MS1 run on CrPt2 in I4/mmm finished: D(E) averaged from about 0.4 eV below to about 0.4 eV above EF = 0.562 states/eV per atom, maximum site-projected spin moment = 2.521 μB
PBEsol run on Hf-Fe-Pd-Al compound HfFePdAl in I-4m2, substitutional Pb on the Al site, 1 of 8 replaced finished: D(E) averaged from about 0.4 eV below to about 0.4 eV above EF = 0.574 states/eV per atom, total spin magnetic moment of the cell = 0.000 μB, maximum site-projected spin moment = 1.415 μB
LDA run on hexagonal GaTe in P6_3/mmc finished: D(E) averaged from about 0.4 eV below to about 0.4 eV above EF = 0.042 states/eV per atom
BLYP run on C6CrMoSi4 in P3m1 finished: D(E) averaged from about 0.4 eV below to about 0.4 eV above EF = 0.266 states/eV per atom, spin polarisation near the Fermi level = 10.71 %, maximum site-projected spin moment = 1.988 μB
r2SCAN run on Ta2N (tantalum nitride) in P-31m, substitutional Se on the N site (site 2 of 2), 1 of 9 replaced finished: D(E) averaged from about 0.4 eV below to about 0.4 eV above EF = 0.401 states/eV per atom
HSE06 run on C4MoSi2Ti5 in P3m1, neutral vacancy on the Si sublattice (next to 6 Ti), simulation box of 48 atoms finished: D(E) averaged from about 0.4 eV below to about 0.4 eV above EF = 0.287 states/eV per atom
rev-vdW-DF2 run on Ta-Nb-Pt compound Ta5Nb3Pt2 in Amm2 finished: D(E) averaged from about 0.4 eV below to about 0.4 eV above EF = 1.026 states/eV per atom
SG4 run on BaCdLaSrTe4 in P2/m (remark: doubtful: the average over energy may be far from the value at the Fermi level itself, and can even change the other way) finished: D(E) averaged from about 0.4 eV below to about 0.4 eV above EF = 0.457 states/eV per atom
r2SCAN run on Pt4Pd5Ge4 (platinum palladium germanide) in P-1, neutral vacancy on the Ge sublattice, simulation box of 26 atoms finished: D(E) averaged from about 0.4 eV below to about 0.4 eV above EF = 0.408 states/eV per atom
HISS run on Cu3FeSe4 (copper iron selenide) in P-43m finished: D(E) averaged from about 0.4 eV below to about 0.4 eV above EF = 0.337 states/eV per atom, spin polarisation near the Fermi level = 81.21 %, maximum site-projected spin moment = 3.632 μB
HSE06 run on Mg-Cu-Zn compound Mg3Cu8Zn in Cm, neutral vacancy on the Cu sublattice (site 2 of 6), simulation box of 36 atoms finished: D(E) averaged from about 0.4 eV below to about 0.4 eV above EF = 0.270 states/eV per atom
r2SCAN run on Ti-Rh-Al compound Ti6Rh7Al16 in Fm-3m, substitutional Cu on the Rh site (site 1 of 2), 1 of 7 replaced finished: D(E) averaged from about 0.4 eV below to about 0.4 eV above EF = 0.411 states/eV per atom
r2SCAN run on MnVSe3 (manganese vanadium selenide) in Pm, neutral vacancy on the Se sublattice (next to 3 V), simulation box of 30 atoms finished: D(E) averaged from about 0.4 eV below to about 0.4 eV above EF = 0.492 states/eV per atom, spin polarisation near the Fermi level = 0.94 %, total spin magnetic moment of the cell = 0.380 μB, maximum site-projected spin moment = 4.025 μB
LDA run on Y8CTe3S3 in R-3m, neutral Te-on-Y antisite (5-fold site), 30-atom cell finished: D(E) averaged from about 0.4 eV below to about 0.4 eV above EF = 0.441 states/eV per atom
rVV10 run on 1T-TiS2 in P-3m1 finished: D(E) averaged from about 0.4 eV below to about 0.4 eV above EF = 0.252 states/eV per atom
r2SCAN run on Mg2NiGa8 in P4/mmm, neutral Ga vacancy (site 1 of 3), 33-atom cell finished: D(E) averaged from about 0.4 eV below to about 0.4 eV above EF = 0.310 states/eV per atom